Computed values

interface between Sr(111) and Hf-terminated HfB$_{2}$(0001) (aluminium diboride structure)
functional: r2SCAN+rVV10
work of separation: 2.04 J/m²
contact angle: 0 degrees
spacing: 3.14 Å

hexagonal AlTa$_{3}$B$_{8}$ (space group P6/mmm)
functional: DFT-r2SCAN
interband ε2 (0.5 eV): 74
interband ε2 (0.75 eV): 48
interband ε2 (1 eV): 35
interband ε2 (1.25 eV): 26
interband ε2 (1.5 eV): 30
interband ε2 (2 eV): 22

hexagonal Ta$_{2}$Sr$_{4}$O$_{9}$ (space group P6$_{3}$/m), Li substituting for Sr (LiSr), 4f (1/3, 2/3, z) with z = 0.14, growth limit where the defect's ΔH$_{f}$ is lowest
functional: r2SCAN with HSE06 band edges
remark: further charges may be stable
formation energy with Fermi level at valence band top (charge +1): 1.37 eV
formation energy with Fermi level at valence band top (charge 0): 2.52 eV
formation energy with Fermi level at valence band top (charge -1): 3.62 eV

ZrSn4S2Se8 (space group Cm), sheet, 1 layer
functional: rVV10
formation energy: -0.41 eV per atom

monoclinic PtNi$_{2}$S$_{6}$ (space group C2/m)
functional: r2SCAN+rVV10
gap slope with pressure: -174 meV/GPa
theoretical gap slope with log volume: 5.63 eV
theoretical least direct gap slope with log volume: 2.89 eV
hydrostatic bulk modulus: 32.4 GPa

triclinic Li$_{3}$Fe$_{2}$P$_{2}$O$_{8}$F$_{2}$ (space group P$\bar{1}$)
functional: r2SCAN+U shifted to the HSE06 gap
theoretical onset above band gap: 0.87 eV
onset of direct absorption at 10 per μm: 2.58 eV
direct absorption at 589 nm: 0.20 per μm
efficiency of an ideal solar cell 0.5 μm thick by direct absorption: 7.3 %

orthorhombic PaLi$_{2}$O$_{3}$ (space group Cmmm)
functional: DFT-r2SCAN
energy above hull: 45 meV/atom
cohesive energy: 5.87 eV/atom
density: 6.24 g/cm³
formation energy with spin-orbit coupling: -2.863 eV/atom

orthorhombic InLaTe$_{2}$ (space group Amm2)
functional: r2SCAN with spin–orbit coupling
remark: The undoped crystal's own electrons and holes change the coefficient by 10 μV/K or more up to 10¹⁹ per cm³ at 600 K and up to 10²⁰ at 900 K, and the second set's often at heavier doping and lower temperature too. Those values, of which some even have their sign reversed, hang on the gap, and on giving electrons and holes the same relaxation time. r2SCAN usually makes a gap too narrow. HSE06 gives these bands a gap of 0.41 eV
undoped Seebeck coefficient (300 K): -228 μV/K
undoped Seebeck coefficient (600 K): -100 μV/K
undoped Seebeck coefficient (900 K): -48 μV/K

monoclinic InGa$_{3}$N$_{4}$(010) [wurtzite (11-20)] covered by tetragonal WSi$_{2}$(110)
functional: r2SCAN+rVV10
shortest distance across: 1.81 Å
interface dipole: 0.212 eV

tetragonal MnZr$_{8}$ (space group I4/mmm)
functional: DFT-r2SCAN
interband ε2 (3 eV): 15
interband ε2 (5 eV): 7.6

monoclinic FeBiO$_{3}$ (space group C2/m)
functional: r2SCAN+U
formation energy: -1.52 eV per atom

zinc-blende GaAs (space group F-43m), Si on Ga's site next to a vacancy of Ga
functional: DFT-HSE06
transition level above valence band (0/-1): 0.25 eV
transition level below conduction band (0/-1): 1.10 eV
transition level above valence band (-1/-2): 0.48 eV
transition level below conduction band (-1/-2): 0.87 eV

trigonal VTiAs$_{2}$ (space group P$\bar{3}$m1)
functional: DFT-r2SCAN
quadrupole coupling size (V): 2.57 MHz
highest NQR line (V): 0.550 MHz
field gradient Vzz (As): 1.29 ×10²¹ V/m²
field gradient's asymmetry (As): 0.30
quadrupole coupling size (As): 9.67 MHz
highest NQR line (As): 4.91 MHz

NbSeTe, sheet, two layers, parallel, Se over Nb
functional: r2SCAN+D3(BJ)
density of states within about 0.2 eV of the Fermi level: 0.985 states/eV per atom
binding energy of the two layers: 0.456 J/m²

Mo3Se2S2 (space group P1)
functional: DFT-r2SCAN
states at the Fermi level per eV per atom of its element (Mo 4d): 0.73
states at the Fermi level per eV per atom of its element (Se 4p): 0.23
states at the Fermi level per eV per atom of its element (S 3p): 0.24

tetragonal AlPTe$_{4}$ (space group P$\bar{4}$2c)
functional: r2SCAN+rVV10
theoretical least direct gap with spin-orbit coupling: 0.62 eV

orthorhombic InSbS$_{3}$ (space group Pnma), Sb-on-In antisite (SbIn), in the growth limit that most favours this defect
functional: r2SCAN+rVV10 with HSE06 band edges
remark: further charges may be stable
formation energy with Fermi level at valence band top (charge +2): -1.65 eV
formation energy with Fermi level at valence band top (charge +1): -0.70 eV
formation energy with Fermi level at valence band top (charge 0): 0.25 eV

orthorhombic MoW$_{6}$Ta$_{5}$ (space group Immm)
functional: DFT-r2SCAN
remark: metallic, and in good metals electrons carry most of the heat
bulk over shear modulus: 2.86
longitudinal sound speed: 4.70 km/s
transverse sound speed: 2.29 km/s
mean sound speed: 2.58 km/s
Debye temperature: 301 K
minimum lattice thermal conductivity: 0.79 W/(m K)

B2 VRu (space group Pm-3m), +1% biaxial strain in the (110) plane
functional: rev-vdW-DF2
density of states within about 0.2 eV of the Fermi level: 1.710 states/eV per atom
mean Fermi velocity: 2.892 10⁵ m/s
energy relative to the unstrained cell: 3.053 meV/atom
mean in-plane stress, positive in tension: 3.724 GPa

monoclinic HfAgCsTe$_{3}$ (space group P2$_{1}$/m)
functional: r2SCAN+rVV10
energy above hull: 0.0 meV/atom
cohesive energy: 3.96 eV/atom
density: 6.59 g/cm³
formation energy with spin-orbit coupling: -0.925 eV/atom

monoclinic OsOCl$_{4}$ (space group P2$_{1}$/c)
functional: r2SCAN+rVV10
energy above hull: 23 meV/atom
cohesive energy: 3.49 eV/atom
density: 4.10 g/cm³
formation energy with spin-orbit coupling: -0.708 eV/atom

orthorhombic SnAg$_{2}$Se$_{3}$ (space group Imm2), hole carriers
functional: r2SCAN with spin–orbit coupling
remark: The undoped crystal's own electrons and holes change the coefficient by 10 μV/K or more up to 10²⁰ per cm³ at 300 K, up to 10²⁰ at 600 K and up to 10²⁰ at 900 K, and the second set's often at heavier doping and lower temperature too. Those values, of which some even have their sign reversed, hang on the overlap, and on giving electrons and holes the same relaxation time. r2SCAN can close a real gap
highest power factor over relaxation time (with a coefficient of at least 100 microvolt per K, 900 K): 15 ×10¹⁰ W/(m K² s)

orthorhombic PtPdScY (space group Amm2)
functional: DFT-r2SCAN
elastic constant (C44): 22.2 GPa
elastic constant (C55): 40.8 GPa
elastic constant (C66): 45.3 GPa

Nd7Pt3 (space group P63mc)
functional: DFT-r2SCAN
colour CIELAB (L*): 81
colour CIELAB (a*): -1
colour CIELAB (b*): 2
colour CIELAB (C*): 2

monoclinic Ga$_{2}$S$_{3}$, Ga self-interstitial (Ga$_\text{i}$)
functional: r2SCAN with HSE06 band edges
remark: further charges may be stable
zero phonon line (hole capture at charge +2): 1.49 eV
relaxation energy (hole capture at charge +2): 0.80 eV
mean phonon energy (hole capture at charge +2): 32 meV
lower bound on the Huang Rhys factor (hole capture at charge +2): 25.2
classical barrier to nonradiative capture (hole capture at charge +2): 0.15 eV
emission peak if radiative (hole capture at charge +2): 0.69 eV

melt-quenched amorphous Sb$_{40}$S$_{60}$ (at.%)
functional: r2SCAN+rVV10
remark: a learned potential made the glass; its conductivities tend to be high
Cahill-Pohl minimum thermal conductivity at 300 K: 0.30 W/(m K)
Cahill-Pohl minimum thermal conductivity at high temperature: 0.30 W/(m K)
longitudinal speed of sound: 2.41 km/s
transverse speed of sound: 1.29 km/s

NbPd6Te (space group P4/mmm)
functional: DFT-r2SCAN
reflectance (450 nm): 56 %
reflectance (550 nm): 60 %
reflectance (633 nm): 58 %
reflectance (650 nm): 58 %

monoclinic Hg$_{3}$Ni$_{2}$La$_{4}$ (space group P2/m)
functional: DFT-r2SCAN
unscreened plasma energy of free electrons: 3.41 eV
least unscreened plasma energy over polarisations: 2.91 eV
lowest plasmon: 12.07 eV
plasmonic quality −ε1/ε2 at 633 nm: 0.29
sunlight absorbed by an opaque piece: 39 %
daylight through a 10 nm film: 28 %

LiAgCl4 (space group C2/c)
functional: r2SCAN+rVV10
electrons per atom (filled shells, Ag 4d): 9.3
band centre from the valence band top (filled shells, Ag 4d): -3.93 eV
electrons per atom (filled shells, Cl 3p): 5.4
band centre from the valence band top (filled shells, Cl 3p): -1.60 eV

orthorhombic Fe$_{2}$MnGe$_{2}$ (space group Pmma), (100) facet, top layer half a layer of MnFe, then FeGe$_{2}$
functional: DFT-r2SCAN
surface energy: 1.61 J/m²

Hf2CrPd9 (space group P4/mmm)
functional: DFT-r2SCAN
states at the Fermi level per eV per atom of its element (Hf 5d): 0.29
states at the Fermi level per eV per atom of its element (Cr 3d): 1.52
states at the Fermi level per eV per atom of its element (Pd 4d): 0.18

orthorhombic AuCdTi$_{2}$ (space group Pmm2), 3/3 superlattice
functional: DFT-PBEsol
density of states within about 0.4 eV of the Fermi level: 0.771 states/eV per atom